DFT results

vdW-DF3-opt2 predicts that Rh2AuGe [Fm-3m] has a volume of the unit cell of 239.3 Å³ and a number of formula units Z of 4.

r2SCAN meta-GGA predicts that LaPd5P [P4/mmm] has a volume of the unit cell of 120.0 Å³ and a number of atoms in the cell of 7.

DFT-LDA gives siegenite (CoNi2S4) a volume of the unit cell (Z = 8) of 770.7 Å³.

GGA-PBEsol gives TaVN2 [P3m1] a volume of the unit cell (Z = 1) of 46.41 Å³.

SOGGA gives GdPd2Ga2Si [Cmmm] a volume of the unit cell of 198.7 Å³ and a number of atoms in the cell of 12.

GGA-PBEsol gives Y3PAs2 [C2/m] a volume of the unit cell of 277.8 Å³, a number of formula units Z of 2 and a volume per atom of 23.15 Å³.

GGA-PBEsol predicts that Ti3Zn2Cd [Cmmm] has a volume of the unit cell (12 atoms) of 190.6 Å³.

PBEsol+U gives Sc2Ni2GeSi [P-6m2] a volume of the unit cell of 88.94 Å³ and a number of formula units Z of 1.

SevenNet-0 (machine-learned potential) gives SnSi2O6 [C222] a volume of the unit cell of 297.9 Å³ and a number of formula units Z of 2.

r2SCAN+rVV10 predicts that LuSi3O [P-3m1] has a volume of the unit cell (10 atoms) of 176.4 Å³.

MACE-MPA-0 (machine-learned potential) predicts that Sr2AgO4 [I4/mmm] has a volume of the unit cell (14 atoms) of 212.0 Å³ and a volume per atom of 15.14 Å³.

PET-MAD-S 1.6 (machine-learned potential) gives W4MoN5 [P-6m2] a volume of the unit cell of 101.2 Å³ and a number of formula units Z of 1.

HSE06 hybrid DFT gives VCd3Ga3 [R-3m] a volume of the unit cell (hexagonal axes) of 397.2 Å³, a number of atoms in the cell of 21 and a volume per atom of 18.91 Å³.

r2SCAN meta-GGA predicts that RbCuHfSeS2 [Cmcm] has a volume of the unit cell of 570.5 Å³, a number of atoms in the cell of 24 and a volume per atom of 23.77 Å³.

r2SCAN meta-GGA gives Na2LiSn [F-43m] a volume of the unit cell (Z = 4) of 386.1 Å³.

PET-OMat-S (machine-learned potential) predicts that TiNb4Mo [F-43m] has a volume of the unit cell (Z = 4) of 446.1 Å³.

r2SCAN+rVV10 gives TlPaBr6 [R-3] a volume of the unit cell (hexagonal axes, Z = 3) of 875.5 Å³.

vdW-DF3-opt1 gives InPS3 [Immm] a volume of the unit cell (20 atoms) of 456.6 Å³.

r2SCAN+D3(BJ) predicts that ZnLa2 [P4/mmm] has a volume of the unit cell of 174.5 Å³, a number of atoms in the cell of 6 and a volume per atom of 29.08 Å³.

r2SCAN meta-GGA predicts that Fe3Ge2 [P-6m2] has a volume of the unit cell (5 atoms) of 68.75 Å³ and a volume per atom of 13.75 Å³.

GGA-PBEsol predicts that NbMo3Al4 [I4mm] has a volume of the unit cell of 248.1 Å³ and a number of atoms in the cell of 16.

PBEsol+D3(BJ) gives zinc blende magnesium selenide [F-43m] a volume of the unit cell of 202.7 Å³ and a number of formula units Z of 4.

r2SCAN+D3(BJ) gives SnTi3S8 [R-3m] a volume of the unit cell (hexagonal axes, 36 atoms) of 742.0 Å³ and a volume per atom of 20.61 Å³.

GGA-PBE predicts that Ca3Pu2As3 [P63/mcm] has a volume of the unit cell (16 atoms) of 415.0 Å³ and a volume per atom of 25.94 Å³.